Formula & Symmetry & Method & Result \\
\hline
Cu3SeS & R3, #146 & LDA & volume of the conventional unit cell (hexagonal axes, 15 atoms) 223.6 Å³ \\
KBa5BiZn3Ge5O21 & P2, #3 & r²SCAN & volume of the conventional unit cell (Z = 2) 1194 Å³; volume per atom 16.59 Å³ \\
Ba4MnTiO8 & Cmmm & r2SCAN+U & volume of the conventional unit cell (28 atoms) 418.6 Å³; volume per atom 14.95 Å³ \\
LiCo2Si & Fm-3m, #225 & r²SCAN & volume of the conventional unit cell (Z = 4) 158.2 Å³ \\
KNa3Ba2O4 & Cmme & r²SCAN & volume of the conventional unit cell 726.0 Å³; number of formula units Z 4; volume per atom 18.15 Å³ \\
Al2InN3 & P-3m1, #164 & PBE & volume of the conventional unit cell (6 atoms) 59.98 Å³ \\
TiTaC2 & R-3m, #166 & PBEsol & volume of the conventional unit cell (hexagonal axes, Z = 3) 125.3 Å³; volume per atom 10.44 Å³ \\
Li2CrV3O8 & C2/m, #12 & r2SCAN+U & volume of the conventional unit cell 283.1 Å³; number of formula units Z 2 \\
manganese aluminum & Pnma, #62 & r²SCAN & volume of the conventional unit cell 111.7 Å³; number of atoms in the cell 8 \\
CdCu6In & P-6m2, #187 & HSE06 & volume of the conventional unit cell (Z = 1) 113.5 Å³ \\
SnF2 & P4/nmm & r2SCAN+rVV10 & volume of the conventional unit cell (12 atoms) 183.5 Å³ \\
ZrWO4 & F222, #22 & PBEsol & volume of the conventional unit cell (24 atoms) 300.0 Å³; volume per atom 12.50 Å³ \\
Xe & Im-3m & rVV10 & volume of the conventional unit cell (2 atoms) 111.0 Å³ \\
Ni2CuAl3 & Cmmm, #65 & PET-OMat-S (machine-learned potential) & volume of the conventional unit cell (Z = 2) 148.4 Å³; volume per atom 12.37 Å³ \\
21R-silicon carbide & R3m, #160 & EDIP (force field) & volume of the conventional unit cell (hexagonal axes, Z = 21) 435.8 Å³ \\
RhPtSi & F-43m & HSE06 & volume of the conventional unit cell 175.5 Å³; number of atoms in the cell 12 \\
Cs2NbSeBr5 & I4mm, #107 & r2SCAN+rVV10 & volume of the conventional unit cell (18 atoms) 606.1 Å³ \\
Tm2BeB3C2 & Amm2, #38 & r²SCAN & volume of the conventional unit cell 170.7 Å³; number of atoms in the cell 16 \\
NbWS4 & P-6m2 & GFN1-xTB (tight binding) & volume of the conventional unit cell 100.8 Å³; number of atoms in the cell 6 \\
ScMn6Sn3Si3 & P-6m2, #187 & PBEsol & volume of the conventional unit cell (Z = 1) 191.7 Å³ \\
Tl2HfZrS4Cl2 & Pm, #6 & r2SCAN+SOC & volume of the conventional unit cell 267.0 Å³; number of formula units Z 1 \\
cubic CoSe2 & Pa-3 & r²SCAN & volume of the conventional unit cell (Z = 4) 203.9 Å³ \\
TlCuGaO4 & P21/m & r²SCAN & volume of the conventional unit cell 169.7 Å³; number of atoms in the cell 14; volume per atom 12.12 Å³ \\
bismuth(III) oxide & I-43d, #220 & r²SCAN & volume of the conventional unit cell (Z = 8) 876.4 Å³; volume per atom 21.91 Å³ \\